Simulation summary

With GGA-PBEsol, we obtain for ZrNbCrC (P-6m2) a volume of the unit cell (Z = 2) of 113.2 Å³ and a volume per atom of 14.15 Å³. Calculations on IrI3 (C2/m) with r2SCAN+rVV10 yield a volume of the unit cell (16 atoms) of 524.3 Å³ and a volume per atom of 32.77 Å³. Calculations on CdZrN2 (R-3m) with MACE-MPA-0 (machine-learned potential) yield a volume of the unit cell (hexagonal axes) of 159.2 Å³ and a number of formula units Z of 3. With r2SCAN meta-GGA, we obtain for NiZn2Ga2 (Fmmm) a volume of the unit cell (20 atoms) of 329.8 Å³. With GGA-PBEsol, we obtain for ZnHg3Se4 (Cm) a volume of the unit cell of 433.4 Å³ and a number of atoms in the cell of 16. Calculations on WMo (Cmme) with r2SCAN meta-GGA yield a volume of the unit cell (8 atoms) of 126.7 Å³ and a volume per atom of 15.84 Å³. Calculations on Pt (Fm-3m) with DFT-LDA yield a volume of the unit cell (4 atoms) of 58.80 Å³. With r2SCAN meta-GGA, we obtain for W2FeSn (I4/mmm) a volume of the unit cell of 271.8 Å³ and a number of atoms in the cell of 16.